Computed values

monoclinic NbS₄ (C2/c), Cl_S center, 8f site at (0.01, 0.15, 0.02), most favorable growth conditions for the defect by r2SCAN+rVV10 with HSE06 band edges (remark: further charges may be stable) => formation energy with Fermi level in mid gap 0.66 eV